Calculated properties

Task: estimate the r2SCAN result for La2Pt4GeSi3 in P-4m2.
Answer: mean Bader charge (La) 1.64 e, mean Bader charge (Pt) -1.41 e, mean Bader charge (Ge) 0.32 e and mean Bader charge (Si) 0.69 e

Task: estimate the r2SCAN with hybrid band edges result for amorphous Zn0.6Sc0.4O1.2 on GaN (remark: a learned potential made the glass).
Answer: hole barrier 0.769 eV

Q: What does r2SCAN give for YHfZr2N4 in R3m?
A: The plasma frequency is 6.55 eV, the rms Fermi velocity is 8.47 ×10⁵ m/s, the resistivity times mean free path is 10.5 ×10⁻¹⁶ Ω m², the lowest plasma frequency is 5.89 eV, the highest plasma frequency is 6.86 eV and the resistivity times mean free path along best axis is 9.38 ×10⁻¹⁶ Ω m².

Q: What does r2SCAN+rVV10, against HSE06's band edges give for Si-site B (B_Si) in SiSF2 in Amm2, #38?
A: The dopant acceptor level above the valence-band top is 2.80 eV and the defect's deepest level, from the nearer band edge is 2.52 eV.

Q: What does r2SCAN with HSE06 band edges give for interstitial Li in orthorhombic YF3 in Pnma (in the growth that favours it most) (remark: further charges may be stable)?
A: The formation energy with Fermi level at valence band top (charge +1) is -6.73 eV and the formation energy with Fermi level at valence band top (charge 0) is 2.32 eV.

Task: estimate the r2SCAN+rVV10 result for SnCd2As4 in Pnma, #62 (at 600 K).
Answer: median free path (heat carriers) 44 nm, median speed (heat carriers) 1.6 km/s and median lifetime (heat carriers) 27 ps

Task: estimate the SG4 result for CrMo4W4 (010) in Fmmm, #69 (9.3 Å film) (remark: doubtful: it includes the strain energy of another functional's geometry).
Answer: surface energy 3.64 J/m²

Task: estimate the r2SCAN+rVV10 with HSE06 band edges result for an interstitial H atom (H_i) in Ga2TeSe4 in I4/m, #87 (in the growth that favours it most).
Answer: formation energy with Fermi level in mid gap 1.46 eV

Q: What does r2SCAN give for Mn4VNb5 in P4/mmm, #123?
A: The nearest neighbours (Nb–Mn) is 2.65 Å and the nearest neighbours (Nb–V) is 2.73 Å.

Task: estimate the r2SCAN with HSE06 band edges result for Hg-site Li (Li_Hg) in HgAg2SiS4 in Pmn21, #31 (in the growth that favours it most).
Answer: formation energy with Fermi level in mid gap -0.08 eV

Q: What does r2SCAN give for SnZnSe2 in Cm?
A: The volume is 28.2 Å³ per atom.

Q: What does r2SCAN+U give for RbNa2NpI6 in R3?
A: The site moments (Np) is 3.87 μB.

Task: estimate the r2SCAN result for Sc8As3PSe3 in R-3m, #166.
Answer: volume 21.2 Å³ per atom

Q: What does r2SCAN+SOC give for SnRb2H6 in Fm-3m, #225?
A: The hole mass (harmonic mean over directions) is 1.089 m_e.

Task: estimate the r2SCAN with spin–orbit coupling result for holes in AgNbS3 in Cmcm (remark: The undoped crystal's own electrons and holes change the coefficient by 10 μV/K or more up to 10¹⁹ per cm³ at 300 K, up to 10²⁰ at 600 K and up to 10²⁰ at 900 K, and the second set's often at heavier doping and lower temperature too. Those values hang on the overlap, and on giving electrons and holes the same relaxation time. r2SCAN can close a real gap. HSE06 gives these bands a gap of 0.29 eV).
Answer: highest power factor over relaxation time (with a coefficient of at least 100 microvolt per K, 900 K) 21 ×10¹⁰ W/(m K² s)

Task: estimate the HSE06 result for InPd2La2 in P4/mbm, #127.
Answer: calculated band gap 0.00 eV

Q: What does PBEsol give for ordered Ba0.5Sr0.5Zr0.5Ti0.5O3 in F-43m, #216 (+4.5% uniaxial strain along [001])?
A: The energy relative to the unstrained cell is 20.19 meV/atom and the uniaxial stress, positive in tension is 10.24 GPa.

Task: estimate the r2SCAN result for AlMo6Si in Pm-3, #200.
Answer: mean Bader basin volume (Mo) 16.0 Å³, mean Bader basin volume (Al) 8.0 Å³ and mean Bader basin volume (Si) 14.9 Å³

Q: What does r2SCAN+rVV10 give for ordered BaTe0.5Se1.5 in Immm, #71?
A: The elastic constant (C11) is 52.7 GPa, the elastic constant (C12) is 18.6 GPa, the elastic constant (C13) is 16.8 GPa, the elastic constant (C22) is 120 GPa, the elastic constant (C23) is 16.4 GPa and the elastic constant (C33) is 111 GPa.

Task: estimate the r2SCAN result for MnMo4 in R-3m (remark: not the ground state).
Answer: density 9.542 g/cm³, mean distance to the nearest neighbour 2.658 Å, lattice constant a 4.426 Å, lattice constant c 13.50 Å and mean distance from the Mn site to its 8 nearest neighbours 2.736 Å

Q: What does PBEsol give for Rh3Co13 in Cmm2 (-1% biaxial strain in the (010) plane)?
A: The lattice constant a is 5.010 Å, the lattice constant b is 8.108 Å, the lattice constant c is 8.587 Å, the density is 10.23 g/cm³, the mean distance to the nearest neighbour is 2.428 Å and the shortest distance from Rh to its first shell of neighbours is 2.476 Å.

Task: estimate the r2SCAN+U result for MnFe2O5 in Cc.
Answer: density 5.08 g/cm³ and energy above competing phases 27 meV/atom

Q: What does r2SCAN give for GaAuZr4 in P4/mcc, #124 (remark: metallic, and in good metals electrons carry most of the heat)?
A: The bulk over shear modulus is 3.42, the longitudinal sound speed is 4.43 km/s, the transverse sound speed is 2.03 km/s, the mean sound speed is 2.29 km/s, the Debye temperature is 248 K and the minimum lattice thermal conductivity is 0.63 W/(m K).

Task: estimate the r2SCAN+rVV10 result for the TiSi(001)/HfSe2(0001) interface (remark: this method failed a lab check: work of separation).
Answer: work of separation 0.83 J/m²

Task: estimate the r2SCAN result for YGd3O6 in R-3, #148.
Answer: electrons per atom (filled shells, Gd 5d) 1.2, band centre from the valence band top (filled shells, Gd 5d) -1.89 eV, electrons per atom (filled shells, Gd 4f) 7.1, band centre from the valence band top (filled shells, Gd 4f) -1.89 eV, electrons per atom (filled shells, Y 4d) 1.2 and band centre from the valence band top (filled shells, Y 4d) -1.97 eV

Task: estimate the r2SCAN+rVV10 result for the Cu3Sn(100)/Sr3P2O8(0001) interface (remark: this method failed a lab check: work of separation).
Answer: work of separation 0.54 J/m²

Task: estimate the r2SCAN result for AlNi3MnLa in P-6m2, #187.
Answer: interband ε2 (3 eV) 13 and interband ε2 (5 eV) 6.9

Task: estimate the PBEsol+D3(BJ) result for ordered SrNa2Se1.5S0.5 in Cm, #8 (remark: doubtful: it includes the strain energy of another functional's geometry).
Answer: energy of mixing from SrNa2S2 and SrNa2Se2 in the P-3m1 structure 3.626 meV/atom

Q: What does r2SCAN+U give for NpAgTl2Br8 in P2/m, #10?
A: The resistivity times mean free path along worst axis is 128 ×10⁻¹⁶ Ω m² and the spin polarisation of current is -8 %.

Q: What does r2SCAN give for Ga3Fe5 in Cmmm, #65?
A: The log moment slope with log volume is 0.57 and the hydrostatic bulk modulus is 146 GPa.

Q: What does r2SCAN give for Ga2Co4MnZr in R-3m, #166?
A: The volume is 12.6 Å³ per atom.

Task: estimate the r2SCAN result for AlHf2Ge4 in P-4m2, #115.
Answer: elastic constant (C11) 177 GPa, elastic constant (C12) 100 GPa, elastic constant (C13) 74.4 GPa, elastic constant (C33) 145 GPa, elastic constant (C44) 73.2 GPa and elastic constant (C66) 95.6 GPa